| Formula | Symmetry | Functional | Remark | Result |
|---|---|---|---|---|
| HfZr4O10 | R-3m | DFT-PBE | - | unit cell volume (hexagonal axes) 500.3 Å³; number of atoms in the cell 45; volume per atom 11.12 Å³ |
| BaSrAg2P2 | P-3m1 | DFT-PBEsol | - | cell volume V 143.2 Å³; number of formula units Z 1 |
| Sn2GeSiO8 | Cmm2 | DFT-PBE | - | cell volume V (24 atoms) 258.7 Å³ |
| AlO | Immm | DFT (LDA) | - | volume of the conventional unit cell 96.90 Å³; number of atoms in the cell 8 |
| MoPd6Zn | P4/mmm | MACE-MPA-0 (machine-learned potential) | - | cell volume (8 atoms) 121.3 Å³ |
| baddeleyite-type ScOF | - | r2SCAN0 | - | volume of the unit cell 135.6 Å³; number of atoms in the cell 12; volume per atom 11.30 Å³ |
| SrCaP2 | P-62m | r2SCAN+rVV10 | - | conventional cell volume (12 atoms) 311.6 Å³; volume per atom 25.97 Å³ |
| FePd2PtNi4 | P2/m | DFT-PBEsol | doubtful: it relaxed to a cell whose proportions differ from the given one's by over 8% | unit-cell volume 295.1 Å³; number of atoms in the cell 24 |
| fluorite-type PtAl2 | Fm-3m | MEAM (force field) | - | unit cell volume (Z = 4) 211.4 Å³ |
| BaYO(BO3) | P-6 | DFT-r2SCAN | - | unit-cell volume (7 atoms) 101.5 Å³ |
| MgGeO2 | P4/nmm | DFT (LDA) | - | cell volume V 117.9 Å³; number of atoms in the cell 8 |
| CaY3Te4 | Cmmm | r2SCAN+rVV10 | - | unit cell volume 470.6 Å³; number of atoms in the cell 16 |
| PbMgSSe | R3m | DFT-PBEsol | - | cell volume V (hexagonal axes) 275.0 Å³; number of atoms in the cell 12 |
| SnO2 | P42/nmc | DFT-r2SCAN | - | volume of the conventional unit cell (Z = 2) 67.73 Å³ |
| HfTi3C2As2 | P3m1 | DFT-r2SCAN | - | unit-cell volume 111.4 Å³; number of atoms in the cell 8 |
| Mn(SO4)F | C2/c | r2SCAN+U | - | volume of the unit cell 897.1 Å³; number of atoms in the cell 56 |